Crystal; Method; Work per unit area to separate the interface into two free surfaces [J/m2]; Shortest interatomic distance across the interface [Å]; Interface dipole Δ [eV]
cubic AlP(110) on top of monoclinic Al2O3(100); r2SCAN+rVV10; 0.524; 1.89; 1.04
TiO2(110) (P4_2/mnm) on top of hexagonal Si3N4(11-20); r2SCAN+rVV10; 2.18; 1.65; -1.45